| Formula | Symmetry | System | Functional | Remark | Result |
|---|---|---|---|---|---|
| cubic IrPS | P2₁3, #198 | iridium vacancy | r2SCAN with HSE06 band edges | further charges may be stable | unpaired electrons (charge +3) 0.00; unpaired electrons (charge +2) 1; unpaired electrons (charge -1) 2; unpaired electrons (charge -2) 1; unpaired electrons (charge -3) 0.00 |
| OsSbSe | P21/c | interstitial H | r2SCAN with HSE06 band edges | - | unpaired electrons (charge +1) 0.00; unpaired electrons (charge 0) 1; unpaired electrons (charge -1) 0.00 |